Computed values

AgZn2Ga (R3m) / r2SCAN+SOC / unit cell volume (hexagonal axes) 189.9 Å³ / number of formula units Z 3
calcite-type FeCO3 / HSE06 / unit cell volume (hexagonal axes, Z = 6) 294.6 Å³
monoclinic RbCOF3 (P2_1/c) / r2SCAN+rVV10 / unit cell volume (24 atoms) 355.9 Å³ / volume per atom 14.83 Å³
FeW23N48 (C222) / r2SCAN / unit cell volume 2948 Å³ / number of atoms in the cell 144
tetragonal Ge3Si (P-4m2) / PBE / unit cell volume 91.92 Å³ / number of formula units Z 1
tetragonal NiGaSn (I4/mmm) / r2SCAN / unit cell volume (Z = 4) 209.9 Å³
orthorhombic Y2Si5 (Pmmn) / r2SCAN / unit cell volume 273.8 Å³ / number of formula units Z 2
trigonal BeCd2S3 (P-3m1) / BEEF-vdW / unit cell volume (6 atoms) 109.0 Å³
trigonal BaLaZn2Ga2 (P-3m1) / vdW-DF / unit cell volume 164.8 Å³ / number of formula units Z 1
orthorhombic Al2TiO5 (Pnnm) / SevenNet-0+D3(BJ) (machine-learned potential) / unit cell volume 376.2 Å³ / number of formula units Z 4 / volume per atom 11.76 Å³
LiAgO (Cmmm) / HSE06 / unit cell volume 146.9 Å³ / number of atoms in the cell 12 / volume per atom 12.24 Å³
rhombohedral Ti4VCN4 (R3m) / PBE / unit cell volume (hexagonal axes, Z = 3) 285.8 Å³ / volume per atom 9.526 Å³
cubic La3Sb5O12 (I-43m) / r2SCAN / unit cell volume (80 atoms) 1402 Å³ / volume per atom 17.52 Å³
rhombohedral Si2CGe (R3m) / PBEsol / unit cell volume (hexagonal axes, Z = 3) 176.4 Å³
cubic W (Im-3m) / rev-vdW-DF2 / unit cell volume 31.82 Å³ / number of atoms in the cell 2
trigonal Ac2SiI2 (P-3m1) / MACE-MPA-0+D3(BJ) (machine-learned potential) / unit cell volume 188.0 Å³ / number of atoms in the cell 5
IrZn4C3 (P-3m1) / r2SCAN / unit cell volume (Z = 8) 865.9 Å³
monoclinic K2InGaSb2 (Cm) / PBEsol / unit cell volume 403.2 Å³ / number of atoms in the cell 12
tetragonal Ta2CrRuN2 (P4mm) / mBEEF / unit cell volume 67.64 Å³ / number of formula units Z 1
orthorhombic Ti2NbIr5 (Pbam) / r2SCAN / unit cell volume 239.8 Å³ / number of atoms in the cell 16
trigonal AlSiTe3 (P-31m) / r2SCAN+rVV10 / unit cell volume (Z = 2) 291.6 Å³ / volume per atom 29.16 Å³
monoclinic RhPd4 (C2/m) / PBEsol (remark: doubtful: it relaxed to a cell whose proportions differ from the given one's by over 8%) / unit cell volume (10 atoms) 143.3 Å³
Ta4Mo9Sb4 (C2/m) / r2SCAN / unit cell volume (Z = 2) 616.4 Å³
hexagonal LiTiPtGa (P6_3mc) / HSE06 / unit cell volume (8 atoms) 123.1 Å³